First-principles data

| formula | symmetry | functional | CIELAB lightness L* | redness (a*) | yellowness (b*) | CIE 1976 a,b chroma |
|---|---|---|---|---|---|---|
| LaYAu2Ge2 | P3m1 | DFT-r2SCAN | 81 | 1 | 12 | 12 |
| monoclinic CaAu2Sn3 | C2/m | DFT-r2SCAN | 83 | -1 | 2 | 3 |
| PdCu4Ga | P-3m1 | DFT-r2SCAN | 84 | 1 | 13 | 13 |
| monoclinic PdAg2 | C2/m | DFT-r2SCAN | 82 | 0.00 | 5 | 5 |
| orthorhombic Ca4CuAg3 | Pmm2 | DFT-r2SCAN | 87 | -1 | 4 | 5 |
| monoclinic Nb3TeS | P2_1/m | DFT-r2SCAN | 76 | 1 | -2 | 2 |
| tetragonal ordered Hf0.5Zr0.5Ag2 | P4/mmm | DFT-r2SCAN | 79 | -1 | 4 | 4 |
| orthorhombic EuAg | Pnma | DFT-r2SCAN | 81 | 2 | 5 | 6 |
| monoclinic CoAuTe4 | C2/m | r2SCAN+rVV10 | 84 | 0.00 | 5 | 5 |
| monoclinic Ca2Rh2In3 | C2/m | DFT-r2SCAN | 76 | 4 | 3 | 5 |
| orthorhombic LuNiSi2 | Cmcm | DFT-r2SCAN | 75 | -3 | 2 | 4 |
| hexagonal Hf3CoCu2Al3 | P-62m | DFT-r2SCAN | 76 | 2 | 2 | 3 |
| orthorhombic La2IrZn5 | Cmcm | DFT-r2SCAN | 82 | 1 | 5 | 5 |
| TaCoIrZn | F-43m | DFT-r2SCAN | 75 | -1 | -1 | 1 |
| monoclinic Zr2In | C2/m | DFT-r2SCAN | 79 | 0.00 | -1 | 2 |
| cubic CaPdAgSn | F-43m | DFT-r2SCAN | 85 | -9 | 15 | 17 |
| monoclinic Y4GaGeTe2 | P2/m | r2SCAN+rVV10 | 63 | 1 | -2 | 2 |
| orthorhombic SrLa2Pd4As4 | Pmmm | DFT-r2SCAN | 70 | 2 | -2 | 3 |
| rhombohedral Fr2VI6 | R-3m | r2SCAN+U+rVV10 | 44 | -7 | -6 | 9 |
| rhombohedral In6Al7 | R-3m | DFT-r2SCAN | 97 | 0.00 | 0.00 | 0.00 |
| orthorhombic Mg6Zn2Al | Immm | DFT-r2SCAN | 94 | 0.00 | 0.00 | 0.00 |
| tetragonal CuMg6CoO8 | P4/mmm | r2SCAN+U | 30 | 9 | 3 | 9 |
| tetragonal ScCu2Sn2 | I4/mmm | DFT-r2SCAN | 77 | 4 | 3 | 5 |
| Li2AgSn | Fm-3m | DFT-r2SCAN | 77 | 4 | -19 | 19 |